Calculated properties

When SrO3 [Aea2] (at 15 GPa) is calculated with DFT (LDA), the direction-averaged optical dielectric constant is 3.366 and the orientationally averaged refractive index in the long-wavelength limit is 1.835.
When rhombohedral CsLaTe₂ [R3m, no. 160] is calculated with DFT-PBEsol, the direction-averaged optical dielectric constant is 6.290, the orientationally averaged refractive index in the long-wavelength limit is 2.508 and the linear birefringence (e-ray index minus o-ray index) is -0.291.
We ran r2SCAN+D3(BJ)-ATM on orthorhombic SrCa₃TeS₃ [Amm2, no. 38] and found that its direction-averaged optical dielectric constant is 4.931 and its orientationally averaged refractive index in the long-wavelength limit is 2.221.
We ran DFT-r2SCAN on SiGeN2O [P21] and found that its direction-averaged optical dielectric constant is 3.484 and its orientationally averaged refractive index in the long-wavelength limit is 1.867.
We ran DFT-r2SCAN on tetragonal K₂MgSiS₄ [I4̄2m, no. 121] and found that its direction-averaged optical dielectric constant is 3.796, its orientationally averaged refractive index in the long-wavelength limit is 1.948 and its linear birefringence (e-ray index minus o-ray index) is 0.097.
We ran DFT-PBEsol on orthorhombic Cs₂SnBrCl₃I₂ [Fmm2, no. 42] (remark: doubtful) and found that its direction-averaged optical dielectric constant is 3.750 and its orientationally averaged refractive index in the long-wavelength limit is 1.937.
We ran DFT-PBEsol on Zn4SSe2Te [P-4m2] (remark: doubtful) and found that its direction-averaged optical dielectric constant is 7.669 and its orientationally averaged refractive index in the long-wavelength limit is 2.769.
We ran r2SCAN+D3(BJ) on RbK2LaBr6 [R3] (+0.5% biaxial strain in the (0001) plane) and found that its direction-averaged optical dielectric constant is 2.545, its orientationally averaged refractive index in the long-wavelength limit is 1.595 and its linear birefringence (e-ray index minus o-ray index) is -0.003.
When tetragonal Cu₂CdTiS₄ [I4̄2m, no. 121] (-1% [100] uniaxial strain) is calculated with DFT-r2SCAN (remark: doubtful), the direction-averaged optical dielectric constant is 9.600 and the orientationally averaged refractive index in the long-wavelength limit is 3.098.
We ran DFT-r2SCAN on Cd2HgAsI3 [Pm] (remark: doubtful) and found that its direction-averaged optical dielectric constant is 5.843 and its orientationally averaged refractive index in the long-wavelength limit is 2.417.
When monoclinic Na₂MgZrSe₄ [P2/m, no. 10] is calculated with DFT-PBEsol (remark: doubtful), the direction-averaged optical dielectric constant is 8.129 and the orientationally averaged refractive index in the long-wavelength limit is 2.851.
When tetragonal Be₂SnSiP₄ [I4̄, no. 82] (ε_biax = +1% in the (001) plane) is calculated with DFT-PBEsol (remark: doubtful), the direction-averaged optical dielectric constant is 10.68 and the orientationally averaged refractive index in the long-wavelength limit is 3.268.
We ran DFT-PBEsol on triclinic SrMg₄AsP₇ [P1, no. 1] (remark: doubtful) and found that its direction-averaged optical dielectric constant is 12.76 and its orientationally averaged refractive index in the long-wavelength limit is 3.572.
When tetragonal CsKRb₂Ag₄Te₄ [I4mm, no. 107] is calculated with HLE16, the direction-averaged optical dielectric constant is 4.556 and the orientationally averaged refractive index in the long-wavelength limit is 2.135.
When orthorhombic ordered Na₀.₈Li₀.₂I [Immm, no. 71] is calculated with DFT-PBEsol, the direction-averaged optical dielectric constant is 3.615 and the orientationally averaged refractive index in the long-wavelength limit is 1.901.
When monoclinic Li₂Mg₂InGaO₆ [C2, no. 5] is calculated with SG4, the direction-averaged optical dielectric constant is 3.877 and the orientationally averaged refractive index in the long-wavelength limit is 1.969.
We ran AK13 on trigonal CsNbTeO₆ [P312, no. 149] and found that its direction-averaged optical dielectric constant is 3.152, its orientationally averaged refractive index in the long-wavelength limit is 1.775 and its linear birefringence (e-ray index minus o-ray index) is -0.354.
We ran r2SCAN+D3(BJ) on monoclinic Au₂Ga₂SeS₃ [Cm, no. 8] and found that its direction-averaged optical dielectric constant is 6.548 and its orientationally averaged refractive index in the long-wavelength limit is 2.559.
We ran DFT-r2SCAN on monoclinic LiHBrI [Pm, no. 6] and found that its direction-averaged optical dielectric constant is 3.031 and its orientationally averaged refractive index in the long-wavelength limit is 1.741.
We ran DFT-r2SCAN on orthorhombic Ba₅SrZrO₈ [Immm, no. 71] and found that its direction-averaged optical dielectric constant is 3.635 and its orientationally averaged refractive index in the long-wavelength limit is 1.907.
We ran DFT-r2SCAN on monoclinic LaLu₃N₂Se₂F₂ [Cm, no. 8] and found that its direction-averaged optical dielectric constant is 5.564 and its orientationally averaged refractive index in the long-wavelength limit is 2.359.
When monoclinic RbCsAg₃AuAs₂ [Cm, no. 8] is calculated with DFT-r2SCAN (remark: doubtful), the direction-averaged optical dielectric constant is 8.469 and the orientationally averaged refractive index in the long-wavelength limit is 2.910.
When monoclinic Zn₃CdO₂S₂ [C2, no. 5] is calculated with DFT-r2SCAN, the direction-averaged optical dielectric constant is 5.396 and the orientationally averaged refractive index in the long-wavelength limit is 2.323.
When trigonal ScNaTe₂ [P3̄m1, no. 164] is calculated with DFT-PBEsol (remark: doubtful), the direction-averaged optical dielectric constant is 10.05, the average κL at 300 K is 2.889 W/mK, the basal-plane (⊥ c) lattice thermal conductivity at T = 300 K is 3.556 W/mK, the average lattice thermal conductivity of the isotopically pure crystal at 300 K is 2.939 W/mK and the orientationally averaged refractive index in the long-wavelength limit is 3.170.